Computed values

| Compound | Symmetry | System | Theory | Specific surface energy [J m-2] |
|---|---|---|---|---|
| monoclinic Ba2B2O5 (001) | P21/c, no. 14 | terminated by half a layer of O over BO, B, BaO2, Ba, O, O, Ba, BaO2, B, BO, 2 O and BO | DFT-r2SCAN | 0.46 |